DFT results

Crystal & Space group & Method & Remark & Total spin moment [μB/formula unit] \\
\hline
PaVO$_5$ & Pba2, #32 & r2SCAN meta-GGA & - & 0.00 \\
Sr$_5$Ir$_{16}$O$_{32}$ & Cm, #8 & r2SCAN meta-GGA & the magnetic order is undecided & 0.02 \\
MgMn2NiB2 & P6422 & DFT (PBE) & another spin order may be lower & 4.82 \\
mercury(II) hydroxide fluoride & P2$_1$2$_1$2$_1$, #19 & r2SCAN+D4 & - & 0.00 \\
Be$_4$GeSi$_2$BC$_3$N & R3m, #160 & r2SCAN meta-GGA & - & 0.00 \\
LaCrGe$_3$ & P6$_3$/mmc, #194 & WC & other calculations of this phase find no net moment & 1.23 \\
SmPdSn & Pnma, #62 & r2SCAN meta-GGA & 4f moments left out & 0.00 \\
YCo$_2$P$_2$ & I4/mmm, #139 & HSE06 hybrid DFT & other calculations of this phase find no net moment & 1.81 \\
alumina & C2/c, #15 & DFT (PBEsol) & - & 0.00 \\
Mo$_2$Sn$_2$PtS$_{10}$ & P$\bar{3}$m1, #164 & TM & - & 0.24 \\
MnFePt$_6$ & Fm$\bar{3}$m, #225 & r2SCAN meta-GGA & not the ground state & 9.54 \\
LiH$_5$C$_3$O$_4$ & P2$_1$/c, #14 & r2SCAN+rVV10 & - & 0.00 \\